Simulation summary

tetragonal Mn₂Co₂RhIrAl₂ (P4̄m2, #115) by DFT (r2SCAN) => volume of the unit cell (Z = 1) 101.2 Å³, volume per atom 12.65 Å³
orthorhombic B₃N₂Sb (Fmm2, #42) by rev-vdW-DF2 => volume of the unit cell (Z = 4) 324.5 Å³
trigonal BaCaCu₂P₂ (P3̄m1, #164) by DFT (PBEsol) => volume of the unit cell 120.0 Å³, number of formula units Z 1
tetragonal La₂Pd₂Sn (P4/mbm, #127) by DFT (r2SCAN) => volume of the unit cell 247.8 Å³, number of atoms in the cell 10
orthorhombic BaPtInSn₂ (Imm2, #44) by DFT (r2SCAN) => volume of the unit cell (10 atoms) 270.9 Å³
Zr2Fe3Al (R-3m) by DFT (r2SCAN) => volume of the unit cell (hexagonal axes) 275.8 Å³, number of atoms in the cell 18
CaGaGeH (P3m1) by SevenNet-l3i5 (machine-learned potential) => volume of the unit cell (4 atoms) 71.81 Å³
trigonal B₄P₂NSb (P3m1, #156) by DFT (r2SCAN) => volume of the unit cell (Z = 1) 94.84 Å³
tetragonal bismuth copper oxysulfide (P4/nmm, #129) by r2SCAN+rVV10 => volume of the unit cell 126.5 Å³, number of atoms in the cell 8, volume per atom 15.81 Å³
orthorhombic RuVO₄ (Cmmm, #65) by DFT (PBEsol) => volume of the unit cell 118.6 Å³, number of atoms in the cell 12, volume per atom 9.887 Å³
ScSb3STe5 (R3m) by MACE-MPA-0+D3(BJ) (machine-learned potential) => volume of the unit cell (hexagonal axes, 30 atoms) 874.8 Å³
tetragonal WRh₂Al (P4/mmm, #123) by DFT (r2SCAN) => volume of the unit cell 55.55 Å³, number of formula units Z 1, volume per atom 13.89 Å³
orthorhombic Cu₄Mg₂SiGeSe₄S₄ (Amm2, #38) by DFT (PBEsol) => volume of the unit cell 649.0 Å³, number of formula units Z 2
tetragonal AlZr₂SiTe₂ (P4̄m2, #115) by DFT (r2SCAN) => volume of the unit cell (Z = 1) 130.1 Å³, volume per atom 21.68 Å³
tetragonal HfZrAg (I4mm, #107) by DFT (PBEsol) => volume of the unit cell 121.5 Å³, number of atoms in the cell 6, volume per atom 20.25 Å³
layered lithium nickel oxide by DFT (PBEsol) => volume of the unit cell (hexagonal axes) 98.94 Å³, number of atoms in the cell 12
Mg2Hg2S2SeTe (Cm) by SG4 => volume of the unit cell (16 atoms) 432.0 Å³, volume per atom 27.00 Å³
monoclinic HgSb₄S₈ (C2/c, #15) by vdW-DF-cx => volume of the unit cell (Z = 8) 2422 Å³
tetragonal Cs₂MgMnF₆ (P4/mmm, #123) by SevenNet-0+D3(BJ) (machine-learned potential) => volume of the unit cell 158.7 Å³, number of formula units Z 1, volume per atom 15.87 Å³
YO(OH) (R3) by DFT (PBE) => volume of the unit cell (hexagonal axes) 536.2 Å³, number of formula units Z 12
monoclinic Na₂SiO₂(OH)₂ (C2, #5) by DFT (r2SCAN) => volume of the unit cell 184.5 Å³, number of formula units Z 2
cubic Sc₂Zr₆N₇ (Fm3̄m, #225) by DFT (r2SCAN) => volume of the unit cell 762.0 Å³, number of atoms in the cell 60
La2PbSnS6 (I4/m) by DFT (PBE) => volume of the unit cell 521.6 Å³, number of formula units Z 2
hexagonal Y₂NiP₂ (P6₃/mmc, #194) by DFT (r2SCAN) => volume of the unit cell 191.1 Å³, number of formula units Z 2
orthorhombic Sr₄Ni₃P (Pmm2, #25) by DFT (r2SCAN) => volume of the unit cell (Z = 1) 206.4 Å³, volume per atom 25.80 Å³
triclinic Hg₂InAlI₄ (P1, #1) by DFT (PBEsol) => volume of the unit cell (8 atoms) 293.4 Å³, volume per atom 36.68 Å³
orthorhombic LaBC₅ (C222₁, #20) by DFT (r2SCAN) => volume of the unit cell 324.5 Å³, number of formula units Z 4
monoclinic Sc₂InGaS₆ (Pm, #6) by HSE06+D3 => volume of the unit cell 239.5 Å³, number of formula units Z 1
Mg2Pd2In (P4/mbm) by DFT (r2SCAN) => volume of the unit cell (Z = 2) 179.1 Å³
rhombohedral NaBiTeSe (R3m, #160) by HSE06+D3 => volume of the unit cell (hexagonal axes) 330.4 Å³, number of atoms in the cell 12, volume per atom 27.53 Å³
monoclinic LaCuAl₃ (C2/m, #12) by DFT (r2SCAN) => volume of the unit cell (100 atoms) 1966 Å³
orthorhombic LaTeO (Cmce, #64) by MACE-MPA-0 (machine-learned potential) => volume of the unit cell (Z = 8) 559.6 Å³